First-principles data

1. K8TiP4 (potassium titanium phosphide) (Fd-3m): r2SCAN+rVV10 shifted to the HSE06 gap direct contribution to the absorption coefficient at 589 nm 12 per μm, ideal solar conversion efficiency of a 0.5 micron thick PV cell without phonon-assisted absorption 21.7 %